tetragonal PrZn2Al2 [I4/mmm]
functional: DFT (r2SCAN)
(1/ρ)(dρ/dT) at 300 K: 0.37 % per K
ρ(77 K): 2.0 uOhm cm
8 nm wire resistivity at 300 K along the best of three axes: 33 uOhm cm
current-weighted MFP at 300 K: 15 nm
Drude lifetime τD at T = 300 K: 16 fs
carrier thermal conductivity at 300 K according to the Wiedemann–Franz law: 57 W/m-K

tetragonal Y2RuIr3Ga4 [P-4m2]
functional: DFT (r2SCAN)
B0: 145 GPa

SrNbNO2 [I4cm], -1% uniaxial strain along [110]
functional: SevenNet-l3i5+D3(BJ) (machine-learned potential)
wavenumber of the lowest-lying optical phonon at the Brillouin zone centre (negative if imaginary): 103.9 cm^-1

trigonal Nb3SIBr3Cl3 [P3m1]
functional: r2SCAN+rVV10
Br 4p electron count per atom (filled states): 5.3
centroid of the occupied Br 4p PDOS (E_VBM = 0): -3.03 eV
Cl 3p electron count per atom (filled states): 5.2
centroid of the occupied Cl 3p PDOS (E_VBM = 0): -4.66 eV

rhombohedral CrSbS2 [R-3m]
functional: DFT (r2SCAN)
free-carrier plasma frequency: 4.92 eV
√⟨v_F²⟩: 11.4 ×10⁵ m/s
product of electrical resistivity ρ and carrier mean free path λ: 23.3 ×10⁻¹⁶ Ω m²
minimum plasma frequency: 1.11 eV
ωp,max: 5.98 eV
ρ × λ (best axis): 15.8 ×10⁻¹⁶ Ω m²

Nb2PS10 [P21212], Se on S's site, site 4c at 0.17 0.11 0.6
functional: r2SCAN+rVV10 with HSE06 band edges
unpaired-spin count for q = 0: 0.00
unpaired-spin count for q = -1: 1
unpaired-spin count for q = -2: 0.00

PbFeIO6 [P312]
functional: DFT (r2SCAN)
magnetization M: 0.0 μB per atom

monoclinic Pt2SnBi3 [Pm]
functional: r2SCAN+rVV10
mean Pt Bader volume: 24.4 Å3
mean Sn Bader volume: 23.0 Å3
mean Bi Bader volume: 27.1 Å3